{"compound": "CoNi₄", "space_group": "I4/m, tetragonal", "system": "applied [110]–[001] shear of +3%", "method": "PBEsol+DMFT", "γ [mJ/(mol K²)]": 129.30}